First-principles data

Within r²SCAN+rVV10, Sr3LaP3 (space group P213) is found to have an isochoric molar heat capacity at 50 K of 58.8 J/(mol K), an isochoric molar heat capacity at 100 K of 117.6 J/(mol K), an isochoric molar heat capacity at 200 K of 155.4 J/(mol K), an isochoric molar heat capacity at 298 K of 165.9 J/(mol K), an isochoric molar heat capacity at 600 K of 172.2 J/(mol K) and an isochoric molar heat capacity at 1000 K of 173.6 J/(mol K).

Experimentally, TiAl (P4/mmm) has a linear thermal expansion coefficient of 11 10⁻⁶/K (296 to 1273 K), a heat capacity of 48.6 J/(mol K) and a standard entropy of 12.5 cal/(mol K) (298 K). orthorhombic intermetallic TiAl (space group Pnma) was studied in DFT-PBEsol, where its lowest zone-centre optic mode frequency (negative when imaginary) equals 152.5 1/cm, its mean linear expansion coefficient α at 300 K equals 9.221 ppm/°C, its Gruneisen gamma at 300 K equals 1.420, its constant-pressure heat capacity at 300 K equals 45.46 J/(mol K) and its entropy S at T = 298.15 K equals 47.06 J/(mol K).

Within DFT (r2SCAN), rhombohedral intermetallic Sc2Pt3Al (space group R-3m) is found to have a ΔE_hull of 62 meV/atom, a cohesive energy E_c of 6.00 eV per atom, a density of states at the Fermi level of 0.45 per eV per atom, an unenhanced Sommerfeld coefficient γ of 6.36 mJ/(mol K²), a density ρ of 11.5 g/cc and a SOC-corrected formation energy of -1.209 eV per atom.

Within PBEsol+DMFT, A15 AuTi3 is found to have a Sommerfeld coefficient γ of 10.644 mJ/(mol K²).